Simulation summary

compound & space group & case & functional & remark & average electron effective mass [m_0] \\
\hline
BaSrAl$_4$O$_8$ & P$\bar{3}$1m & - & DFT (r2SCAN) & - & 0.42 \\
CrZrTaO$_6$ & P4$_2$nm & - & r²SCAN+U & - & 1.50 \\
KNaSnS$_2$ & C2/m & - & r²SCAN+rVV10 & - & 0.64 \\
C7H5FO2 & P21 & - & MS-PBEl & doubtful & 4.41 \\
CdZn$_5$Se$_2$Te$_4$ & P3m1 & cell parameters taken from MgZn$_5$Se$_2$Te$_4$ & DFT (PBEsol) & doubtful: the gap is so narrow that the bands may be inverted & 0.08 \\
Bi$_2$MgSnO$_6$ & P2$_1$/c & - & DFT (r2SCAN) & - & 0.76 \\
Sr$_2$ZrTiO$_6$ & P4/mmm & - & DFT (PBEsol) & doubtful & 0.66 \\
K2HfZrO6 & Cm & - & DFT (PBEsol) & - & 1.08 \\
Rb$_2$Ag$_2$NpSe$_4$ & C2/m & - & r²SCAN+rVV10 & - & 6.50 \\
Ga$_2$SiGeO$_6$ & P31m & external pressure of 12 GPa & DFT (LDA) & - & 0.37 \\
HgZn$_2$Se$_3$ & C2 & - & DFT (PBEsol) & - & 0.16 \\
C$_{14}$H$_{10}$N$_2$O$_9$Zn & C2/c & - & r²SCAN+rVV10 & - & 4.40 \\